Calculated properties

Compound & Space group & Theory & Result \\
\hline
RbKReF6 & P-31c & r²SCAN & volume of the unit cell 319.9 Å³; number of formula units Z 2 \\
Mg3CrTi2N6 & P2/c, No. 13 & PBEsol & volume of the unit cell (Z = 2) 226.1 Å³ \\
Nb6RhAu & Pm-3, No. 200 & BLYP & volume of the unit cell 146.5 Å³; number of formula units Z 1; volume per atom 18.31 Å³ \\
MgZn2O3 & P2/m, No. 10 & SevenNet-0+D3(BJ) (machine-learned potential) & volume of the unit cell (12 atoms) 117.1 Å³; volume per atom 9.757 Å³ \\